Computed values

| crystal | symmetry | theory | remark | result |
|---|---|---|---|---|
| AgBi3Na2S6 | C2/m | GGA-PBE | - | volume of the conventional unit cell 572.2 Å³; number of atoms in the cell 24; volume per atom 23.84 Å³ |
| TlAgS2 | I-42d | r²SCAN | - | cell volume V 411.7 Å³; number of formula units Z 4 |
| RbLiSnCl6 | P312 | HSE06 | - | conventional cell volume (Z = 1) 276.3 Å³; volume per atom 30.70 Å³ |
| GaIn3Sb4 | P-43m | GGA-PBE | - | cell volume 278.8 Å³; number of formula units Z 1; volume per atom 34.85 Å³ |
| RhPt2Mg3 | P4/mmm | rVV10 | - | cell volume (6 atoms) 95.14 Å³ |
| Ta2TiW | Immm | GGA-PBEsol | - | conventional cell volume 134.2 Å³; number of atoms in the cell 8 |
| Ag2BiTe4Y | P2/m | GGA-PBEsol | - | cell volume V 223.7 Å³; number of formula units Z 1 |
| AsNNb2 | Pc | r²SCAN | - | cell volume (Z = 2) 123.2 Å³ |
| GaLiO2 | Pna2_1 | r²SCAN | - | unit cell volume (Z = 4) 171.5 Å³ |
| FNSiSnSr6 | F-43m | HSE06 | - | unit cell volume (Z = 4) 1103 Å³ |
| AlInO8V2 | P-3m1 | PBE+U | - | unit cell volume 156.0 Å³; number of atoms in the cell 12 |
| B5Ga2N6P | R3m | HSE06 | - | volume of the unit cell (hexagonal axes) 343.6 Å³; number of atoms in the cell 42 |
| Ag(C8H6ON4S)(PF6) | Cm | r2SCAN+rVV10 | - | unit cell volume (56 atoms) 588.6 Å³ |
| Ga2TeSe | R3m | LDA | - | cell volume (hexagonal axes) 313.7 Å³; number of formula units Z 3 |
| BaFe2As4O14 | C2/c | GGA-PBEsol | not the ground state | cell volume (84 atoms) 1147 Å³ |
| GaMoSb | I4mm | GGA-PBEsol | - | unit cell volume (Z = 2) 101.5 Å³ |
| CoW | P-6m2 | LDA | - | volume of the unit cell 25.51 Å³; number of formula units Z 1 |
| face-centered cubic Ag | - | r²SCAN | - | conventional cell volume 69.20 Å³; number of atoms in the cell 4; volume per atom 17.30 Å³ |
| MgScYZn | F-43m | GGA-PBE | - | unit-cell volume (Z = 4) 365.6 Å³; volume per atom 22.85 Å³ |
| rock-salt NV | - | vdW-DF-cx | - | unit cell volume (Z = 4) 68.08 Å³ |
| half-Heusler LiMgSb | F-43m | r2SCAN+rVV10 | - | unit cell volume 289.1 Å³; number of formula units Z 4 |
| Hg4N12P6S | I-43m | HSE06 | - | unit cell volume 616.9 Å³; number of formula units Z 2 |
| ReTiW2 | F-43m | r²SCAN | - | unit cell volume 246.7 Å³; number of formula units Z 4 |
| PdNiGeSi | Pmn21 | GGA-PBE | - | volume of the unit cell (8 atoms) 115.8 Å³ |